DFT results

formula	symmetry	functional	result
Rh3Dy2Ge5	Ibam	DFT-r2SCAN	elastic constant (C44) 71.5 GPa; elastic constant (C55) 16.1 GPa; elastic constant (C66) 64.1 GPa
VPt2S6	P-1	r²SCAN+rVV10	elastic constant (C11) 39.7 GPa; elastic constant (C12) 27.1 GPa; elastic constant (C13) 20.1 GPa; elastic constant (C22) 132 GPa; elastic constant (C23) 38.4 GPa; elastic constant (C33) 141 GPa